DFT results

crystal; symmetry; functional; volume of the unit cell [Å³]; number of atoms in the cell; volume per atom [Å³]
Rb2CaSi4O10; P-1, #2; r2SCAN; 543.7; 34; 15.99